Crystal & Space group & Functional & Colour CIELAB (L*) & Colour CIELAB (a*) & Colour CIELAB (b*) & Colour CIELAB (C*) \\
\hline
La3PdGa3Ge2 & P-62m & DFT-r2SCAN & 80 & 0.00 & 3 & 3 \\